First-principles data

MoRuIrO6 in P3m1, No. 156 (-3.6% biaxial strain in the (0001) plane, other dimensions held) was studied in PBEsol, where its near-Fermi-level density of states (DOS, window half-width ≈ 0.2 eV) equals 0.407 states/eV per atom, its spin polarization near EF equals -29.78 %, its maximum spin magnetic moment on a single atom equals 0.979 Bohr magnetons, its strain energy equals 61.26 meV per atom and its mean biaxial stress (tension positive) equals -29.47 GPa.

Within r2SCAN, Ti2Pd3NiGe3 in Amm2 (-1.5% biaxial strain in the (001) plane) is found to have a near-Fermi-level density of states (DOS, window half-width ≈ 0.2 eV) of 0.852 states/eV per atom, a strain energy of 5.310 meV per atom and a mean biaxial stress (tension positive) of -3.679 GPa.

Mg2PdGa3 in Pmm2, No. 25 was studied in HSE12+SOC (remark: doubtful: the k-mesh, or the interpolation on it, may be too coarse), where its near-Fermi-level density of states (DOS, window half-width ≈ 0.2 eV) equals 0.299 states/eV per atom.

Within HSE06, purple plague (AuAl2) (-0.5% biaxial strain in the (111) plane) is found to have a near-Fermi-level density of states (DOS, window half-width ≈ 0.2 eV) of 0.264 states/eV per atom, an avg. Fermi velocity vF of 12.43 10⁵ m/s, a strain energy of 0.396 meV per atom and a mean biaxial stress (tension positive) of -0.715 GPa.

Within v2-sregTM, MnCo3Pd in Imm2, No. 44 (-3.6% biaxial strain in the (010) plane) is found to have a near-Fermi-level density of states (DOS, window half-width ≈ 0.2 eV) of 1.220 states/eV per atom, a spin polarization near EF of -21.37 % and a maximum spin magnetic moment on a single atom of 1.700 Bohr magnetons.

rubidium tetrafluoroaurate (RbAuF4) in P4/mmm, No. 123 (at 5 GPa) was studied in PBEsol, where its near-Fermi-level density of states (DOS, window half-width ≈ 0.2 eV) equals 0.149 states/eV per atom.

a (11-20)-oriented Ti4CP2N surface in P-3m1, No. 164 (7.8 Å film) was studied in LDA, where its near-Fermi-level density of states (DOS, window half-width ≈ 0.2 eV) equals 0.472 states/eV per atom.

Within WC, CaCdAg4 in F-43m, No. 216 is found to have a near-Fermi-level density of states (DOS, window half-width ≈ 0.2 eV) of 0.504 states/eV per atom.

Within rVV10, carbon (C) in I4/mmm, No. 139 is found to have a near-Fermi-level density of states (DOS, window half-width ≈ 0.2 eV) of 0.421 states/eV per atom and an avg. Fermi velocity vF of 7.687 10⁵ m/s.

TaFe6Zn in P4/mmm, No. 123 was studied in LAK, where its near-Fermi-level density of states (DOS, window half-width ≈ 0.2 eV) equals 0.474 states/eV per atom, its spin polarization near EF equals -60.28 % and its maximum spin magnetic moment on a single atom equals 2.547 Bohr magnetons.

Cr8Ni in I4/mmm, No. 139 was studied in r2SCAN, where its near-Fermi-level density of states (DOS, window half-width ≈ 0.2 eV) equals 1.095 states/eV per atom.

Ta5Mn2 in C2/m was studied in r2SCAN, where its near-Fermi-level density of states (DOS, window half-width ≈ 0.2 eV) equals 0.517 states/eV per atom, its polycrystalline shear modulus in the Voigt-Reuss-Hill approximation equals 85.53 GPa, its aggregate Young's modulus Y (VRH) equals 227.8 GPa, its ν_VRH equals 0.332, its speed of sound (longitudinal, polycrystalline) equals 4.731 km s⁻¹ and its polycrystalline transverse sound velocity equals 2.375 km s⁻¹.